DFT (r2SCAN) predicts that the neutral Ta vacancy ($\mathrm{V_{Ta}}$) in α-strontium metatantalate (at the Ta-rich extreme) has a unrelaxed formation energy of 20.07 eV and a change of net moment of 1 μB.

DFT (r2SCAN) gives a neutral Sb vacancy in U3Ir3Sb4 in I-43d (Sb-rich) (remark: Another defect let the crystal relax to a form that is 4 meV per atom lower, so the crystal may be unstable, though in a metal so small a gain may come from the sampling of k-points) a unrelaxed formation energy of 2.89 eV.

DFT (r2SCAN) predicts that the neutral Ge vacancy ($\mathrm{V_{Ge}}$) in orthorhombic TaNiGe in Pnma (at the Ge-rich extreme) has a unrelaxed formation energy of 3.52 eV.

DFT (r2SCAN) gives the neutral Pt vacancy ($\mathrm{V_{Pt}}$) in tetragonal CaPtSi$_3$ in I4mm (at the Pt-rich extreme) a unrelaxed formation energy of 4.12 eV.